DFT results

C4KTl [P-3m1] by DFT (r2SCAN) -> unit cell volume 229.1 Å³, number of formula units Z 2
Br2O4Sn3Te [Amm2] by DFT (r2SCAN) -> unit-cell volume (20 atoms) 397.0 Å³
PtNiSi4 [R-3m] by TPSS -> volume of the conventional unit cell (hexagonal axes, 18 atoms) 264.0 Å³
Ba3La [Pm-3m] by DFT (PBEsol) -> unit cell volume (4 atoms) 191.9 Å³
ordered In0.5Ga0.5Te [I222] by vdW-DF -> unit cell volume 554.9 Å³, number of atoms in the cell 16
KLiO [C2/c] by hybrid DFT (HSE06) -> cell volume V (24 atoms) 382.3 Å³
PbFCl-type barium hydride chloride by DFT (PBE) -> volume of the conventional unit cell (Z = 2) 141.8 Å³
Sr8AgIn2 [C2/m] by DFT (r2SCAN) -> unit cell volume (22 atoms) 896.7 Å³, volume per atom 40.76 Å³
orthorhombic molybdic oxide by DFT (PBEsol) -> unit-cell volume (16 atoms) 221.3 Å³
ordered Cs0.5Li0.5Ta0.5Nb0.5O3 [R3m] by DFT (PBEsol) -> unit-cell volume (hexagonal axes) 399.9 Å³, number of atoms in the cell 30, volume per atom 13.33 Å³
CdZnO2 [P-4m2] by SevenNet-l3i5 (machine-learned potential) -> unit cell volume 116.7 Å³, number of formula units Z 2
BeHg22Mg8RhSe32 [P1] by r2SCAN+rVV10 -> conventional cell volume (Z = 1) 1764 Å³
CsPbCl3 [P213] by r2SCAN+rVV10 -> unit cell volume (20 atoms) 747.2 Å³
NbS8Ta2V [Pmmm] by DFT (PBEsol) -> unit cell volume 230.0 Å³, number of atoms in the cell 12, volume per atom 19.17 Å³
BiRh2Sb [Pmn21] by r2SCAN+rVV10 -> conventional cell volume (Z = 2) 154.6 Å³
SrCdO2 [R-3m] by r2SCANh -> cell volume V (hexagonal axes, Z = 3) 176.9 Å³, volume per atom 14.74 Å³
ScVSi2 [Pmn21] by DFT (LDA) -> unit cell volume 117.7 Å³, number of atoms in the cell 8, volume per atom 14.71 Å³
C2CrMoTiV [P4mm] by optB88-vdW -> unit cell volume (6 atoms) 67.39 Å³
AgAuLa2Sn4 [Amm2] by DFT (r2SCAN) -> unit cell volume (Z = 2) 414.1 Å³, volume per atom 25.88 Å³
FeSi-type GeRu by DFT (PBEsol) -> unit cell volume 112.6 Å³, number of atoms in the cell 8
SbSe2Tl [R-3m] by DFT (r2SCAN) -> cell volume (hexagonal axes, Z = 3) 345.5 Å³
SiThTi [I4/mmm] by DFT (r2SCAN) -> unit-cell volume 266.3 Å³, number of formula units Z 4
Hf2MnNi [Immm] by DFT (PBEsol) -> unit-cell volume (Z = 2) 122.0 Å³, volume per atom 15.26 Å³
BiS3Sb [Pnma] by r2SCAN+D4 -> cell volume (20 atoms) 504.4 Å³